First-principles data

We ran HSE06 on monoclinic Sc2AlN3 (space group C2/m, monoclinic) and found that its unit cell volume is 247.3 Å³ and its number of formula units Z is 4.
When monoclinic Na3Co2SiO6 (space group C2/m, monoclinic) is calculated with r²SCAN, the unit cell volume (Z = 2) is 224.2 Å³ and the volume per atom is 9.340 Å³.
When rhombohedral Ni3TeO6 (nickel orthotellurate) (space group R3, rhombohedral) is calculated with PBE0, the unit cell volume (hexagonal axes, 30 atoms) is 311.1 Å³.
We ran PBE on orthorhombic Sc2SnGeSb2Te8 (space group C222, orthorhombic) and found that its unit cell volume is 906.2 Å³ and its number of formula units Z is 2.